DFT results

With r2SCAN+rVV10, we obtain for trigonal LiZrTe2 (No. 164) a ΔEf of -1.12 eV atom⁻¹.

With LDA, we obtain for SnMoSe4 (I-4) (remark: without LO-TO splitting) an ω_max(Γ) of 322 1/cm.

With derived from harmonic phonons (r2SCAN+U, with PBEsol+U's Born charges), we obtain for O3-LiVO2 a harmonic CV per unit volume at 298 K from r2SCAN with a Hubbard U correction of 3.51 MJ/(m³·K).

With r2SCAN, we obtain for WS2 with Nb impurities at 10^20.7 cm⁻³, grown at 800 °C under conditions corresponding to 0.9 on a scale from anion-poor (0) to anion-rich (1) a log10 of the p-type carrier density in 1/cm³ of 20.70 and a supersaturation Δμ of 0.0183 eV.

Calculations on full-Heusler Co2ZrGa (No. 225) (double counting: fixed, kelvin: 600) with PBEsol+DMFT at 600 K with a fixed double counting yield a smaller of the magnetic-ion shares of the valence and conduction band edge states in DMFT, taken as 0 when no gap exists or a wide band sets it of 0.0 %.

Calculations on monoclinic Mg2NbN3 (No. 9) with HSE06 yield a calculated band gap of 2.49 eV.

Calculations on rhombohedral Ga4GeSiS4 (No. 160) with HSE06 yield a calculated band gap of 1.32 eV.

Calculations on cubic NbWMo2 (No. 225) with r2SCAN yield a bulk modulus K of 262 GPa.